LaMoN3 in Pna21 was studied in DFT (r2SCAN), where its unit cell volume (20 atoms) equals 262.4 Å³.
Rb2SrP2O7 in C2/c, no. 15 was studied in DFT (r2SCAN), where its unit cell volume (Z = 4) equals 780.5 Å³.
In7AsP6 in I-4m2, no. 119 was studied in r2SCAN+rVV10, where its unit cell volume (28 atoms) equals 723.5 Å³.
Within AM05, B2NSb in R3m, no. 160 is found to have a unit cell volume (hexagonal axes, 12 atoms) of 141.7 Å³.
BeSnP2 in I-42d, no. 122 was studied in HSE06+D3, where its unit cell volume (Z = 4) equals 303.0 Å³.
Within DFT (r2SCAN), CsCl-type RuAl is found to have a unit cell volume of 26.60 Å³, a number of formula units Z of 1 and a volume per atom of 13.30 Å³.
Cs2BeGeSe4 in Fddd was studied in r2SCAN+rVV10, where its unit cell volume (Z = 8) equals 2044 Å³.
Within DFT (PBEsol), Rh3Pt4 in Immm, no. 71 is found to have a unit cell volume of 201.0 Å³ and a number of atoms in the cell of 14.
Li3CuSn in R3m was studied in r2SCAN+rVV10, where its unit cell volume (hexagonal axes) equals 235.5 Å³ and its number of atoms in the cell equals 15.
ThNi2P2 in Pnma was studied in DFT (r2SCAN), where its unit cell volume (20 atoms) equals 317.0 Å³.
Ba2Se3S in Fmm2 was studied in r2SCAN+rVV10, where its unit cell volume equals 723.8 Å³ and its number of atoms in the cell equals 24.
Pd in Fm-3m was studied in DFT (PBE), where its unit cell volume (4 atoms) equals 61.92 Å³ and its volume per atom equals 15.48 Å³.
fluorite-type PtAl2 was studied in RPBE, where its unit cell volume equals 215.9 Å³, its number of formula units Z equals 4 and its volume per atom equals 18.00 Å³.
PbGe3 in P-4m2, no. 115 was studied in r2SCAN+rVV10, where its unit cell volume (Z = 1) equals 107.0 Å³ and its volume per atom equals 26.74 Å³.
SbInF6 in R-3, no. 148 was studied in GAM (remark: doubtful: it relaxed to a cell whose proportions differ from the given one's by over 8%), where its unit cell volume (hexagonal axes, 24 atoms) equals 432.8 Å³.
KSmS2 in R-3m, no. 166 was studied in DFT (PBEsol), where its unit cell volume (hexagonal axes) equals 315.6 Å³ and its number of atoms in the cell equals 12.
Hf2Ti3VN6 in P-3m1, no. 164 was studied in DFT (r2SCAN), where its unit cell volume (Z = 1) equals 121.0 Å³.
Sr2Au3Ge in R-3m, no. 166 was studied in vdW-DF-cx, where its unit cell volume (hexagonal axes, Z = 3) equals 404.7 Å³ and its volume per atom equals 22.48 Å³.
AgIn3As2Se2 in P-4m2, no. 115 was studied in N12-SX, where its unit cell volume (Z = 1) equals 226.6 Å³ and its volume per atom equals 28.33 Å³.
Cd3Hg2Se3TeS in Cm, no. 8 was studied in DFT (r2SCAN), where its unit cell volume equals 592.4 Å³ and its number of formula units Z equals 2.
TaAs in P-6m2, no. 187 was studied in DFT (PBE), where its unit cell volume (2 atoms) equals 35.25 Å³.
Sn in P63/mmc, no. 194 was studied in DFT (PBE), where its unit cell volume (8 atoms) equals 293.8 Å³ and its volume per atom equals 36.73 Å³.
Within DFT (PBE), Sb2Ga3AlP6 in P1, no. 1 is found to have a unit cell volume of 266.8 Å³, a number of formula units Z of 1 and a volume per atom of 22.24 Å³.
HfSiN2 in P4/mmm, no. 123 was studied in WC, where its unit cell volume equals 43.99 Å³, its number of atoms in the cell equals 4 and its volume per atom equals 11.00 Å³.